Formula  Method  Interfacial work of separation [J/m2]  Shortest interatomic distance across the interface [angstrom]  Interfacial dipole energy [eV]
P4mm BaTiO3(110) on Fd-3m Ge(110), fit 3  r2SCAN+rVV10  1.09  1.86  -1.25